First-principles data

rev-vdW-DF2 gives BSb in Fmm2 (remark: doubtful) a unit-cell parameter b of 7.843 Å.